crystal & symmetry & case & method & remark & result \\
\hline
Sc2O2S & P-3m1, trigonal & - & LAK & doubtful & hole mass (harmonic mean over directions) 0.819 m_e \\
In2TiF6 & C2/m, monoclinic & - & PBEsol & - & hole mass (harmonic mean over directions) 0.686 m_e; shear modulus (Hill average) 6.99 GPa; Young's modulus (Hill average) 18.25 GPa; longitudinal speed of sound in a polycrystal 2.453 km/s; transverse speed of sound in a polycrystal 1.296 km/s; elastic Debye temperature 166.6 K \\
C4Br4S3 & P-1, triclinic & ε_biax = -1.5% in the (010) plane & r2SCAN+D3(BJ)-ATM & doubtful & hole mass (harmonic mean over directions) 3.117 m_e \\
Co2PtSiO4 & Fmm2, orthorhombic & - & r²SCAN & - & hole mass (harmonic mean over directions) 1.349 m_e; largest spin moment on one atom 2.551 μB \\
Ge3SSeTe & Cm, monoclinic & - & LDA & - & hole mass (harmonic mean over directions) 0.066 m_e \\
Ba2CaTe3 & P-3m1 & - & PBEsol & - & hole mass (harmonic mean over directions) 0.363 m_e; shear modulus (Hill average) 19.26 GPa; Young's modulus (Hill average) 48.74 GPa; elastic constant C11 57.69 GPa; elastic constant C12 18.96 GPa \\
Cu2CdSiS2Se2 & Fmm2, orthorhombic & - & BEEF-vdW & - & hole mass (harmonic mean over directions) 0.440 m_e \\
cubic perovskite KYbF3 & Pm-3m, cubic & - & HSE06 & doubtful & hole mass (harmonic mean over directions) 1.175 m_e \\
thortveitite-type Mg2As2O7 & - & under uniaxial strain of +2% in the [010] direction & r2SCAN+rVV10 & - & hole mass (harmonic mean over directions) 1.404 m_e; median energy of the optical transitions 11.16 eV; energy relative to the unstrained cell 1.423 meV/atom; uniaxial stress, positive in tension 2.227 GPa \\
Na2BiSbO4 & C2, monoclinic & - & r2SCAN+D3(BJ) & - & hole mass (harmonic mean over directions) 1.108 m_e \\
In2Al2PSb3 & P-4m2 & - & N12 & - & hole mass (harmonic mean over directions) 0.118 m_e; shear modulus (Hill average) 29.38 GPa; Young's modulus (Hill average) 74.59 GPa; elastic constant C11 98.87 GPa; elastic constant C12 22.36 GPa \\
In4Te3S & Fmm2 & - & HISS & - & hole mass (harmonic mean over directions) 0.292 m_e \\
Co4S3OCl4 & P3m1 & - & LDA & - & hole mass (harmonic mean over directions) 2.457 m_e \\
CaHfGeO5 & C2/c, monoclinic & - & PBEsol & doubtful & hole mass (harmonic mean over directions) 0.861 m_e \\
β-KrF2 & P42/mnm & at 3 GPa & rev-vdW-DF2 & - & hole mass (harmonic mean over directions) 1.735 m_e \\
CsRbCa2As2 & P4mm, tetragonal & - & PBEsol & - & hole mass (harmonic mean over directions) 0.810 m_e \\
BaPtTeO6 & P312 & - & r²SCAN & doubtful & hole mass (harmonic mean over directions) 3.966 m_e \\
HfTeSe4 & P2/m, monoclinic & freestanding sheet, number of layers: 4 & vdW-DF2 & doubtful & hole mass (harmonic mean over directions) 0.262 m_e \\
C14N2H6TeSe & P1, triclinic & - & PBEsol+D3(BJ) & doubtful & hole mass (harmonic mean over directions) 0.572 m_e \\
NaBeSb & P4/nmm, tetragonal & - & MS2 & - & hole mass (harmonic mean over directions) 0.246 m_e \\
LiAgZnGeTe4 & I-4, tetragonal & - & MS-PBEl & - & hole mass (harmonic mean over directions) 0.209 m_e \\
ZrRuFeSi & F-43m, cubic & - & AM05 & doubtful: the gap is so narrow that the bands may be inverted & hole mass (harmonic mean over directions) 0.204 m_e \\
Sr2Y2CuAgSe6 & Amm2, orthorhombic & - & r²SCAN & - & hole mass (harmonic mean over directions) 0.570 m_e \\
hexagonal WO3 & P6/mmm & +2% biaxial strain in the (11-20) plane & PBEsol & doubtful & hole mass (harmonic mean over directions) 1.942 m_e \\